Calculated properties

compound; symmetry; theory; BSE-calculated cross-section σ at the first peak of the oxygen K-edge NEXAFS spectrum [Mb]
monoclinic K5(O2)Br3; C2/m; the Bethe-Salpeter equation for an X-ray absorption spectrum (on r2SCAN's bands); 5.42